{"compound": "gadolinium niobate", "space_group": "C2/c", "system": "absolute temperature 300 K", "method": "DFT-r2SCAN", "lattice thermal conductivity (a) [W/(m K)]": 4.9, "lattice thermal conductivity (b) [W/(m K)]": 3.8, "lattice thermal conductivity (c) [W/(m K)]": 5.0}
{"compound": "CsTaSBr4", "space_group": "C2", "method": "r²SCAN+rVV10", "volume [Å³ per atom]": 32.2}
{"compound": "Li3OsO4", "space_group": "P2/c", "method": "r²SCAN shifted to the HSE06 gap", "computed onset above band gap [eV]": 0.04, "onset of direct absorption at 10 per μm [eV]": 2.81, "direct absorption at 589 nm [per μm]": 0.00, "efficiency of an ideal solar cell 0.5 μm thick by direct absorption [%]": 7.7}
{"compound": "D03 Ta3W", "space_group": "Fm-3m", "method": "DFT-r2SCAN", "rms displacement along one axis at 0 K (Ta) [Å]": 0.028, "rms displacement along one axis at 0 K (W) [Å]": 0.028}
{"compound": "Y3Cu4Al2", "space_group": "C2/m", "method": "DFT-r2SCAN", "interband ε2 (3 eV)": 7.5, "interband ε2 (5 eV)": 8.0}
{"compound": "bismuth telluride", "space_group": "Fmm2", "system": "free carriers (electrons)", "method": "r²SCAN + SOC", "remark": "The undoped crystal's own electrons and holes change the coefficient by 10 μV/K or more up to 10¹⁸ per cm³ at 300 K, up to 10¹⁹ at 600 K and up to 10²⁰ at 900 K, and the second set's often at heavier doping and lower temperature too. Those values hang on the gap, and on giving electrons and holes the same relaxation time. r2SCAN usually makes a gap too narrow. HSE06 gives these bands a gap of 0.17 eV", "Seebeck coefficient at 300 K (doping 1e+18 per cm³) [μV/K]": -214, "Seebeck coefficient at 300 K (doping 1e+19 per cm³) [μV/K]": -187, "Seebeck coefficient at 300 K (doping 1e+20 per cm³) [μV/K]": -52}
{"compound": "Mg4Mn4SnSi2Ge", "space_group": "I4mm", "method": "SCAN", "remark": "doubtful: it includes the strain energy of another functional's geometry", "energy of mixing from Mg4Mn4Si3Ge and Mg4Mn4Sn3Ge in the I4mm structure [meV/atom]": 24.14}
{"compound": "La2Fe6Co6P7", "space_group": "P-6", "method": "DFT-r2SCAN", "magnetisation [T]": 0.16, "spin polarisation at Fermi level [%]": 79}
{"compound": "SbInS3", "space_group": "P2_1/m", "method": "DFT-PBEsol", "computed band gap [eV]": 0.70}
{"compound": "Li2InGaSe2Te2", "space_group": "P1", "method": "DFT-PBEsol", "volume [Å³ per atom]": 27.4}
{"compound": "Sr2LaTaO6", "space_group": "R-3", "method": "HSE06+BSE", "remark": "doubtful", "binding energy of the lowest direct exciton [eV]": 1.040, "energy of the lowest bright exciton [eV]": 4.675, "onset of strong absorption (10 per μm) [eV]": 4.661, "reflectance at 589 nm [%]": 12.27, "refractive index at 589 nm": 2.078}
{"compound": "SnI3Br", "space_group": "Pmn21", "method": "vdW-DF-C09", "remark": "doubtful: it includes the strain energy of another functional's geometry", "formation energy [eV per atom]": -0.79}
{"compound": "Ba2WCuO6", "space_group": "I4/mmm", "method": "DFT-r2SCAN", "density [g/cm³]": 7.592, "mean distance to the nearest neighbour [Å]": 2.108, "lattice constant a [Å]": 5.556, "lattice constant c [Å]": 8.759, "mean distance from the Cu site to its 4 nearest neighbours [Å]": 1.991}
{"compound": "LiMo3O4(PO4)3", "space_group": "P-1", "method": "r²SCAN+U", "Curie Weiss temperature [K]": -16}
{"compound": "MgHf2O5", "space_group": "Cmcm", "method": "DFT-r2SCAN", "electron effective mass [electron masses]": 0.65}
{"compound": "In(101) on a Hf2S(0001) substrate, fit 4", "method": "r²SCAN+rVV10", "work of separation [J/m²]": 2.78, "shortest distance across [Å]": 3.08, "contact potential [eV]": -0.515}